First-principles data

| Formula | Space group | Theory | Result |
|---|---|---|---|
| Ba4Sr3MgSn4 | Pm | DFT-r2SCAN | cell volume 471.7 Å³; number of atoms in the cell 12; volume per atom 39.31 Å³ |
| monoclinic Al6As3PSb2 | C2 | PET-OMat-S (machine-learned potential) | volume of the conventional unit cell (24 atoms) 603.4 Å³ |
| trigonal AlCo4Fe | P3m1 | DFT-r2SCAN | unit cell volume 68.22 Å³; number of atoms in the cell 6 |
| Fe2Pt8Ag | C2/m | DFT-r2SCAN | unit cell volume 330.7 Å³; number of atoms in the cell 22 |
| hexagonal AlHgGd | P6_3/mmc | DFT-PBE | cell volume V (6 atoms) 139.6 Å³ |
| Ga6Si5 | R-3c | DFT-HSE06 | volume of the conventional unit cell (hexagonal axes, 66 atoms) 1252 Å³ |
| orthorhombic Cu2Rb2TeS | Pmma | HSE06+D3 | volume of the unit cell (12 atoms) 287.5 Å³ |
| rhombohedral RuTi4 | R-3m | DFT-PBEsol | cell volume V (hexagonal axes) 232.0 Å³; number of formula units Z 3 |
| stannite Cu2ZnGeS4 | I-42m | DFT-PBEsol | cell volume V 290.8 Å³; number of formula units Z 2 |
| HgAl2S4 | Fd-3m | PBEsol+D3 | volume of the conventional unit cell (56 atoms) 1063 Å³ |
| wurtzite indium monophosphide | - | AM05 | cell volume V (4 atoms) 102.0 Å³ |
| tetragonal Ag3TaBa2P4 | P4_2/nnm | DFT-r2SCAN | volume of the unit cell (20 atoms) 466.8 Å³ |